DFT results

Calculations on tetragonal TiNb₂Mn₃ in P4/mmm, #123 (ε_[001] = +3.6%, uniaxial) with PBEsol+DMFT yield a linear specific heat coefficient γ of 18.918 mJ/(mol K²).

With r²SCAN+rVV10, we obtain for trigonal Pb₂Bi₂Te₅ in P3̄m1, #164 a vibrational entropy S_vib at T = 50 K of 113.4 J/(mol K), a vibrational entropy S_vib at T = 100 K of 235.8 J/(mol K), a vibrational entropy S_vib at T = 200 K of 380.7 J/(mol K), a vibrational entropy S_vib at T = 298 K of 468.9 J/(mol K), a vibrational entropy S_vib at T = 600 K of 624.6 J/(mol K) and a vibrational entropy S_vib at T = 1000 K of 738.9 J/(mol K).